{"formula": "MnSb₂", "sg": "I4/mcm", "xc": "PET-OMat-S (machine-learned potential)", "shear modulus (Hill average) [GPa]": 28.48, "Young's modulus (Hill average) [GPa]": 62.27, "elastic constant C11 [GPa]": 73.22, "elastic constant C12 [GPa]": -1.25, "elastic constant C13 [GPa]": 2.89, "elastic constant C33 [GPa]": 74.14}